According to r2SCAN meta-GGA, a neutral missing Mn atom (VMn) in MnCoGe₄ (#87) has a change of the net moment by a vacancy of 3.35 μB.
According to r2SCAN+rVV10, dilute-limit Bi incorporation in Sb₈Te₉ (#166) (remark: it replaces Sb) has a heat of solution at saturation of 0.04 eV and a change of volume of 2.2 Å³ per solute atom.
According to OFR2, wurtzite cadmium selenide has a calculated band gap of 0.8 eV. In experiments on it, the band gap is 1.74 eV (hexagonal).
According to PET-OMat-S (machine-learned potential), a neutral W antisite on the Ta site (WTa) (site 1 of 2) in Ta₂NbWS₈ (#25) (24-atom cell, from the pure elements) (remark: doubtful: it includes the strain energy of another functional's geometry) has a formation energy of 0.7 eV.
At the r2SCAN + spin-orbit coupling level, Hf2FeGa3 (P63/mmc) shows an orbital moments (spins along c, Fe) of 0.085 μB.
At the r2SCAN+U shifted to the HSE06 gap level, CrPaF₆ (#139) shows a refractive index at long wavelengths of 1.46, an electronic permittivity of 2.13, a refractive index at 589 nm of 1.48, a birefringence at long wavelengths of 0.059, a birefringence at 589 nm of 0.076 and a Abbe number of 27.
At the DFT (PBEsol) level, ZrVW2 (P4/mmm) shows a resistivity at 300 K of 22 μΩ cm.
At the r2SCAN meta-GGA level, Li₂MnTiSe₄ (#10) shows a field gradient Vzz (Mn) of 1.64 ×10²¹ V/m², a field gradient's asymmetry (Mn) of 0.21, a quadrupole coupling size (Mn) of 13.1 MHz, a highest NQR line (Mn) of 3.90 MHz, a field gradient Vzz (Ti) of 1.07 ×10²¹ V/m² and a field gradient's asymmetry (Ti) of 0.22.
At the r2SCAN+rVV10 shifted to the HSE06 gap level, C₇H₂NBr₃ (#11) shows a refractive index at 589 nm (at 39° from c) of 1.59, a refractive index at 589 nm (along b) of 2.04 and a refractive index at 589 nm (at 44° from a) of 2.25.
According to HSE06 hybrid DFT, the YAlGeO₅(100) surface (#55) (outermost layer half a plane of Al₂O₂, subsurface 2 O, from the bulk band edges) has a surface electron affinity of 1.3 eV.
According to r2SCAN+U, Y₂MgVO₆ (#148) has a Curie temperature of 19 K, a mean field temperature of 25 K, a Curie Weiss temperature of 25 K, a magnon bandwidth of 20 meV, a spin wave stiffness of 59 meV Å² and an exchange stiffness of 0.21 pJ/m.
At the r2SCAN meta-GGA level, benitoite (BaTiSi₃O₉) shows a magnetic moment of 0.0 μB/atom.
According to r2SCAN meta-GGA, ZrRh₃Ga₂ (#164) has a colour CIELAB (L*) of 73, a colour CIELAB (a*) of 3, a colour CIELAB (b*) of 3 and a colour CIELAB (C*) of 4.
At the r2SCAN meta-GGA level, HfZrAs₂Te₂ (#44) shows a mean Bader charge (Hf) of 1.74 e, a mean Bader charge (Zr) of 1.68 e, a mean Bader charge (As) of -0.88 e and a mean Bader charge (Te) of -0.83 e.
According to r2SCAN+rVV10, the trigonal BaMg₂P₂(0001)/cubic Si(111) interface, fit 2 has a shortest distance across of 2.38 Å.
According to r2SCAN meta-GGA, Y3PdAl3Si2 (P-62m) has a phonon energy below which half of the resistivity at 77 K lies of 16 meV.